Simulation summary

formula & symmetry & case & functional & remark & result & experimental value \\
\hline
Mo4NbTa & Cmmm, orthorhombic & - & r²SCAN & - & bulk modulus B0 247 GPa & - \\
cubic yttria & Ia-3, cubic & - & r²SCAN & - & static εr 12.8 & static permittivity 15 (gate dielectric) \\
amorphous Si65Mg35 oxide & - & - & r²SCAN+rVV10 & a learned potential made the glass; this method failed its lab check; its conductivities tend to be low & diffuson thermal conductivity (Allen-Feldman) at 300 K 0.992 W m⁻¹ K⁻¹; thermal diffusivity κ/(ρc) at 300 K 0.492 mm²/s & - \\
Nd2Tl & P63/mmc & - & r²SCAN & - & average interband dielectric loss factor ε″ over the 800–2500 nm band 29 & - \\
Zn2Au6Cu & C2/m, monoclinic & - & r²SCAN & - & density of states at the Fermi level with spin-orbit coupling 0.25 per eV per atom & - \\
Zr2HfSb3 & Cmcm, orthorhombic & 121Sb Mössbauer resonance & r²SCAN & - & mean IS (vs. InSb) 1.11 mm/s & - \\
FeZnCs6O5 & Cm, monoclinic & - & r²SCAN+U+rVV10 & - & conduction-band effective mass 0.48 m_e & - \\
Si0.75Ge0.25/Si(001) heterojunction with Be on an interfacial Ge or Si site & - & 0.84×10¹⁴ per cm² & r²SCAN & the alloy is an ordered stand-in & E(impurity at interface) − E(impurity in bulk Si) -0.29 eV; E_seg (relative to bulk Si0.75Ge0.25) 0.06 eV & - \\
MnNb3S6 & P6322 & - & r²SCAN & - & bulk modulus B0 75 GPa & - \\
Ca3LaMnBi5 & P21/m & - & r²SCAN & - & mass density 7.07 g/cc; energy relative to competing phases 30 meV per atom; atomisation energy per atom 3.30 eV/atom & - \\
Ir2RbCs3Cl2Br10 & Pmm2, orthorhombic & at 8 GPa & BEEF-vdW & - & density of states within about 0.4 eV of the Fermi energy 0.605 states/eV per atom & - \\
C8H14N2O9Sr & C2/c & (20-1) surface, ending in O (out of H2O) over C, C, H2O, HO2, C, H, N, HO, C, SrC2H4O, C, HO, N, H, C, HO2, H2O, C, C, H2O and HO2, from the bulk band edges & HSE06 & - & surface electron affinity (EA) 1.37 eV & - \\